DFT results

Formula & Space group & System & Theory & Remark & Result \\
\hline
MoSeTe & P63mc & sheet, 1 layer & rSCAN & - & calculated smallest direct gap 1.395 eV \\
monoclinic Mo1 S1 Te1 & Cm & freestanding sheet, 1-layer slab & PBE+D3(BJ) & - & cleaving energy 0.52 J m⁻² \\
monoclinic vanadium dioxide fluoride & Cc & - & r2SCAN+rVV10 & without LO-TO splitting & ω$_{max}$(Γ) 1042 1/cm \\
orthorhombic B2 Cs1 O6 Sb1 & Pna2$_1$ & - & r2SCAN & - & density ρ 4.56 g cm⁻³; formation energy with respect to competing phases 15 meV/atom; cohesive energy per atom 5.46 eV/atom \\
rutile CrO2 & P42/mnm & neutral O vacancy & r2SCAN+U & - & change in net magnetic moment per vacancy 2 Bohr magnetons \\
tetragonal YNi$_4$As$_2$ (yttrium nickel arsenide) & P4$_2$/mnm & - & r2SCAN+rVV10 & - & density ρ 8.18 g cm⁻³; cohesive energy per atom 4.97 eV/atom; electronic density of states at the Fermi level N(E$_F$) 0.72 per eV per atom \\
RuAgCu2 & I-4m2 & - & AM05 & - & magnetic moment per atom 0.09 μB per atom \\
rhombohedral K$_4$ZnP$_2$ (potassium zinc phosphide) & R$\bar{3}$m & - & PBEsol & - & Voigt–Reuss–Hill shear modulus 8.94 GPa; aggregate Young's modulus Y (VRH) 23.08 GPa; elastic constant C$_{11}$ 33.35 GPa; elastic constant C$_{12}$ 11.04 GPa; elastic constant C$_{13}$ 8.06 GPa \\